Computed values

Heusler TiCu2In [Fm-3m] by PBEsol → minimum optical phonon frequency ω_min at the Γ point (imaginary modes negative) 137.5 cm⁻¹, mean linear expansion coefficient α at 300 K 13.12 ×10⁻⁶ K⁻¹, Grüneisen parameter at 300 K 1.959, isobaric heat capacity at 300 K 98.32 J/(mol K), third-law entropy at 298.15 K 142.08 J/(mol K)